Calculated properties

glassy Si:H (42 at.% H, density 2.048 g/cm³) by r²SCAN+rVV10 (remark: a learned potential made the glass; this method failed its lab check; its conductivities tend to be low) -> AF thermal conductivity at 100 K 0.326 W/(m K), AF thermal conductivity at 150 K 0.411 W/(m K), AF thermal conductivity at 200 K 0.466 W/(m K), AF thermal conductivity at 250 K 0.504 W/(m K), AF thermal conductivity at 400 K 0.561 W/(m K), AF thermal conductivity at 500 K 0.579 W/(m K)
C29H32N4O4 [I-4] by r²SCAN+rVV10 -> ab-plane effective electron mass 7.2 m_e, electron effective mass m_e* along the c direction 40 m_e
β-Ta2N(10-10)/orthorhombic BaBr2(001) interface by r²SCAN+rVV10 -> shortest distance across the interface 2.72 Å, interface dipole Δ 1.62 eV
CaY2Au4In [No. 166] by r²SCAN -> N(E_F) 0.43 per eV per atom
baryte (BaSO4), (0 0 1) face, t_film = 7.1 Å by HSE06 -> avg. NN distance r_NN 1.685 Å, separation of the film's two opposite outermost atomic planes 6.346 Å, shortest interatomic distance 1.447 Å
LiAg2TaSe4 [P-42m] by WC -> ΔE_f -0.58 eV atom⁻¹
RbBrF [No. 139] by TPSS -> electron effective mass m* 1.21 m_e
Be(NH3)2Cl2 [P21/c] by r²SCAN+rVV10 shifted to the HSE06 gap -> zero-frequency electronic refractive index 1.59, optical dielectric constant 2.54, index of refraction at 589 nm 1.61, zero-frequency electronic birefringence Δn(0) 0.005, birefringence at a wavelength of 589 nm 0.005, V-number 58
Ti6Fe5Ir [No. 71] by r²SCAN (remark: metallic, and in good metals electrons carry most of the heat) -> bulk/shear modulus ratio 1.10, P-wave velocity V_P 5.07 km s⁻¹, shear-wave speed c_s 3.25 km s⁻¹, Debye sound velocity v_D 3.57 km s⁻¹, T_D 447 K, amorphous limit of the lattice thermal conductivity 1.1 W/(m K)
BiInS2 [No. 15] by r²SCAN+rVV10 -> reflectance trough wavelength 500 nm, reflectivity at the dip wavelength 27 %
Al2(CN2)3 [No. 167], N_{i} defect by r²SCAN with HSE06 band edges -> zero-phonon line energy E_ZPL for capture of a hole by the defect with charge -1 2.39 eV, d_FC (hole capture, initial charge state -1) 1.03 eV, mean phonon energy of the q → q + 1 hole-capture transition with q = -1 104 meV, lower bound on the Huang–Rhys factor S for hole capture in charge state -1 9.9, classical NMP hole-capture barrier (initial charge state -1) 0.45 eV, photoluminescence peak energy for radiative recombination of a valence-band hole with the defect in charge state -1 1.37 eV
Ti4TeSSe6 [No. 6] by r²SCAN+D3(BJ) -> V/N 22.6 Å³/atom
CsGdZnTe3 [Cmcm] by r²SCAN+rVV10 -> ΔE_f -1.29 eV atom⁻¹
AgHg2InSe4 [No. 8] by Boltzmann equation in r²SCAN+rVV10 -> mean fractional phonon linewidth ⟨Γ/ω⟩ at room temperature from vdW-corrected r²SCAN 11.8 %
Li2Pb5Cl12 [C2/m] by r²SCAN+rVV10 -> mean Bader atomic volume of lithium 3.6 Å³, mean Bader atomic volume of lead 24.1 Å³, mean Bader atomic volume of chlorine 31.4 Å³
cubic NaF(100) grown on tetragonal CaO2(001) by r²SCAN+rVV10 with HSE06 band edges -> valence band offset E_v(NaF) − E_v(CaO2) -3.23 eV, conduction band offset E_c(NaF) − E_c(CaO2) 0.498 eV
ScTi4S8 [R-3m] by a learned potential, at 300 K with vibrations, on a structure that the potential relaxed and DFT didn't -> MLIP atomic volume at room temperature with phonon contributions 18.73 Å³/atom
SiSe2 [No. 14], Se_{Si} defect, atomic position 4e: 0.12, 0.06, 0.12 by HSE06 -> transition level ε(2+/0) measured from the VBM 0.76 eV, transition level ε(2+/0) measured down from the CBM 2.49 eV, transition level ε(0/−) measured from the VBM 1.98 eV, transition level ε(0/−) measured down from the CBM 1.27 eV, transition level ε(−/2−) measured from the VBM 2.45 eV, transition level ε(−/2−) measured down from the CBM 0.79 eV
gahnite (ZnAl2O4), p-type carriers by PBEsol on HSE06 bands -> m*_DOS (all valleys, 300 K) 7.9 m_e, effective density of states N_eff at room temperature 56 ×10¹⁹ per cm³, model-predicted Seebeck coefficient α at a doping level of 1e18 cm⁻³ and T = 300 K 690 μV K⁻¹, highest model-predicted power factor (PF) at room temperature 28 μW/(cm K²), optical dielectric constant 3.10, static dielectric constant ε_0 8.4
Fe3Ni6Al [No. 11] by r²SCAN -> ΔE_f -0.20 eV atom⁻¹
α-P3N5 [No. 15], O_{N} defect, 8f site at (0.13, 0.36, 0.19), in equilibrium with the host's decomposition products by r²SCAN with HSE06 band edges -> formation energy with the Fermi level at midgap 1.22 eV
RbKCdS2 [No. 119] by PBEsol -> V/N 29.6 Å³/atom
Na3MgMn2O6 [No. 1] by r²SCAN+U -> shear modulus 78.6 GPa, Young's modulus 193 GPa, Poisson's ratio ν 0.23, theoretical density 4.02 g/cm^3, bulk modulus 117 GPa, universal anisotropy factor A_U 0.30
EuPd2 [No. 227] by r²SCAN -> number of electrons in occupied 5d states per Eu atom 1.6, occupied Eu 5d band center relative to the Fermi level -2.75 eV, number of electrons in occupied 4f states per Eu atom 6.8, occupied Eu 4f band center relative to the Fermi level -0.32 eV, number of electrons in occupied 4d states per Pd atom 9.3, occupied Pd 4d band center relative to the Fermi level -2.84 eV